DFT results

* H2O6P2Pa in P-3m1: r²SCAN+rVV10 distance to the convex hull 0.0 meV atom⁻¹, atomisation energy per atom 5.58 eV per atom, ρ 4.31 g/cc, formation energy with SOC -2.330 eV per atom
* Cl6Cs3InK2 in C2/m: r²SCAN+rVV10 distance to the convex hull 64 meV atom⁻¹, atomisation energy per atom 3.28 eV per atom, ρ 3.12 g/cc
* AgAu in Pmma, 3 + 3 superlattice: DFT (r2SCAN) (remark: doubtful: the k-mesh, or the interpolation on it, may be too coarse) electronic density of states near the Fermi level (within about 0.4 eV) 0.256 states/eV per atom
* Sc2HfC2 in R-3m: DFT (r2SCAN) principal EFG component V_zz at the Sc site 0.35 ×10²¹ V/m², Sc-site field-gradient asymmetry parameter 0.00, absolute value of the nuclear quadrupole coupling constant of scandium 1.88 MHz, max. NQR freq. (Sc) 0.403 MHz, principal EFG component V_zz at the Hf site -3.37 ×10²¹ V/m², Hf-site field-gradient asymmetry parameter 0.00